Computed values

formula	symmetry	method	result
monoclinic CdF<sub>5</sub>Pu	C2/c	r2SCAN+U	sizes of spin moments (with spin-orbit coupling, Pu) 4.20 μB; net spin moment (with spin-orbit coupling) 4.86 μB per formula unit
tetragonal Fe<sub>3</sub>Ni<sub>12</sub>Pt	P4/mmm	DFT-r2SCAN	sizes of spin moments (with spin-orbit coupling, Fe) 3.17 μB; sizes of spin moments (with spin-orbit coupling, Ni) 0.83 μB; sizes of spin moments (with spin-orbit coupling, Pt) 0.28 μB; net spin moment (with spin-orbit coupling) 18.63 μB per formula unit
triclinic O<sub>14</sub>S<sub>2</sub>Te<sub>2</sub>Yb<sub>2</sub>Zn	P-1	DFT-r2SCAN	sizes of spin moments (with spin-orbit coupling, Yb) 0.86 μB; net spin moment (with spin-orbit coupling) 1.83 μB per formula unit
tetragonal CrPdPt<sub>2</sub>	P4/mmm	DFT-r2SCAN	sizes of spin moments (with spin-orbit coupling, Cr) 3.30 μB
trigonal F<sub>9</sub>Mn<sub>2</sub>PbRb<sub>3</sub>	P-3m1	r2SCAN+U	sizes of spin moments (with spin-orbit coupling, Mn) 4.23 μB
CeTeSe	Immm	r2SCAN+rVV10	sizes of spin moments (with spin-orbit coupling, Ce) 0.84 μB; net spin moment (with spin-orbit coupling) 0.90 μB per formula unit
orthorhombic MnNaPaS<sub>4</sub>	Imma	DFT-r2SCAN	sizes of spin moments (with spin-orbit coupling, Mn) 4.31 μB
trigonal AmF<sub>6</sub>Fr<sub>2</sub>	P-3m1	DFT-r2SCAN	sizes of spin moments (with spin-orbit coupling, Am) 4.31 μB; net spin moment (with spin-orbit coupling) 4.84 μB per formula unit
orthorhombic FeRb<sub>2</sub>Te<sub>2</sub>	Ibam	r2SCAN+rVV10	sizes of spin moments (with spin-orbit coupling, Fe) 3.38 μB
Hf11Co4Al9	Cmmm	DFT-r2SCAN	sizes of spin moments (with spin-orbit coupling, Co) 0.85 μB
NaPuSn2Br8	P-1	r2SCAN+rVV10	sizes of spin moments (with spin-orbit coupling, Pu) 4.63 μB; net spin moment (with spin-orbit coupling) 4.85 μB per formula unit
hexagonal Ca<sub>5</sub>Ir<sub>3</sub>O<sub>12</sub>	P-62m	DFT-r2SCAN	sizes of spin moments (with spin-orbit coupling, Ir) 0.65 μB; net spin moment (with spin-orbit coupling) 1.49 μB per formula unit
Na3Tl2US6	C2/m	DFT-r2SCAN	sizes of spin moments (with spin-orbit coupling, U) 0.44 μB; net spin moment (with spin-orbit coupling) 0.75 μB per formula unit
tetragonal yttrium manganese iridium germanide (Y₂MnIr₄Ge₃)	P4̄m2	DFT-r2SCAN	sizes of spin moments (with spin-orbit coupling, Mn) 3.50 μB
monoclinic AcO<sub>6</sub>PuTl<sub>2</sub>	C2/m	r2SCAN+U	sizes of spin moments (with spin-orbit coupling, Pu) 1.16 μB
Tl2Ag2MnO6	C2/m	DFT-r2SCAN	sizes of spin moments (with spin-orbit coupling, Mn) 2.54 μB